{"formula": "Sc5SbSe4", "sg": "Immm, no. 71", "xc": "DFT-HSE06", "calculated bandgap [eV]": 0.00}
{"formula": "NaYAs2O7", "sg": "C2, no. 5", "case": "+1% uniaxial strain along [100]", "xc": "DSH", "calculated bandgap [eV]": 8.10}
{"formula": "Ag2Ga2SeS3", "sg": "C2, no. 5", "xc": "DFT-HSE06", "calculated bandgap [eV]": 2.03}
{"formula": "nickel aluminum sulfide Ni7AlS16", "sg": "R-3, no. 148", "xc": "DFT-HSE06", "calculated bandgap [eV]": 0.80}
{"formula": "CaPtGeSi2", "sg": "Fmm2, no. 42", "xc": "DFT-PBEsol", "calculated bandgap [eV]": 0.00}
{"formula": "Ga2GeO5", "sg": "Pnnm", "xc": "DFT-r2SCAN", "calculated bandgap [eV]": 3.29}
{"formula": "Hf2Zr3N4", "sg": "P-3m1", "xc": "TPSS", "calculated bandgap [eV]": 0.00}
{"formula": "Hf2Nb4Ga3C3", "sg": "C2/c", "xc": "DFT-r2SCAN", "calculated bandgap [eV]": 0.00}
{"formula": "Rb2USe2Br2", "sg": "I4/mmm, no. 139", "xc": "DFT-HSE06", "calculated bandgap [eV]": 1.86}
{"formula": "Dy3BiO4Cl4", "sg": "Amm2, no. 38", "xc": "r2SCAN+rVV10", "remark": "4f levels left out", "calculated bandgap [eV]": 4.67}
{"formula": "cerium zirconium nitride Ce5ZrN6", "sg": "C2/m, no. 12", "xc": "DFT-HSE06", "calculated bandgap [eV]": 0.00}
{"formula": "Mg7Si2Sb2", "sg": "Cmm2, no. 35", "xc": "DFT-HSE06", "calculated bandgap [eV]": 0.61}